DFT results

YPd7Si2 in I4/mmm
functional: DFT-r2SCAN
ΔE<sub>hull</sub>: 44 meV per atom
E<sub>coh</sub>: 4.98 eV per atom
density of states at the Fermi energy: 0.26 per eV per atom
γ<sub>bare</sub>: 6.1 mJ/(mol K²)
crystallographic density D<sub>x</sub>: 9.21 g/cc

YPd<sub>4</sub>Au<sub>3</sub> in Pmma
functional: DFT-r2SCAN
ΔE<sub>hull</sub>: 24 meV per atom
E<sub>coh</sub>: 4.34 eV per atom
density of states at the Fermi energy: 0.31 per eV per atom
γ<sub>bare</sub>: 5.84 mJ/(mol K²)
crystallographic density D<sub>x</sub>: 13.42 g/cc
formation energy per atom including spin-orbit coupling: -0.499 eV per atom

Fe<sub>6</sub>AlB<sub>2</sub> in Immm
functional: DFT-r2SCAN
ΔE<sub>hull</sub>: 89 meV per atom
E<sub>coh</sub>: 5.03 eV per atom
density of states at the Fermi energy: 0.50 per eV per atom
γ<sub>bare</sub>: 10.53 mJ/(mol K²)
crystallographic density D<sub>x</sub>: 6.85 g/cc

ZrTi<sub>2</sub>NiPd<sub>3</sub>As<sub>4</sub> in Pm
functional: DFT-r2SCAN
ΔE<sub>hull</sub>: 32 meV per atom
E<sub>coh</sub>: 4.74 eV per atom
density of states at the Fermi energy: 0.16 per eV per atom
γ<sub>bare</sub>: 4.2 mJ/(mol K²)
crystallographic density D<sub>x</sub>: 7.76 g/cc

CoNi2InC in P4/mmm
functional: DFT-r2SCAN
ΔE<sub>hull</sub>: 98 meV per atom
E<sub>coh</sub>: 4.81 eV per atom
density of states at the Fermi energy: 0.43 per eV per atom
γ<sub>bare</sub>: 5.10 mJ/(mol K²)
crystallographic density D<sub>x</sub>: 8.91 g/cc

TmPtSi in Pnma
functional: DFT-r2SCAN
remark: 4f levels left out
ΔE<sub>hull</sub>: 6 meV per atom
density of states at the Fermi energy: 0.38 per eV per atom
γ<sub>bare</sub>: 2.67 mJ/(mol K²)
crystallographic density D<sub>x</sub>: 12.09 g/cc
formation energy per atom including spin-orbit coupling: -1.299 eV per atom

Ti<sub>2</sub>Fe<sub>3</sub>Si<sub>4</sub> in Cmce
functional: DFT-r2SCAN
ΔE<sub>hull</sub>: 57 meV per atom
E<sub>coh</sub>: 5.15 eV per atom
density of states at the Fermi energy: 0.44 per eV per atom
γ<sub>bare</sub>: 9.27 mJ/(mol K²)
crystallographic density D<sub>x</sub>: 5.52 g/cc

RbMn<sub>3</sub>Sb<sub>5</sub> in P6/mmm
functional: r2SCAN+rVV10
ΔE<sub>hull</sub>: 72 meV per atom
E<sub>coh</sub>: 3.02 eV per atom
density of states at the Fermi energy: 0.40 per eV per atom
γ<sub>bare</sub>: 8.55 mJ/(mol K²)
crystallographic density D<sub>x</sub>: 6.09 g/cc
formation energy per atom including spin-orbit coupling: -0.222 eV per atom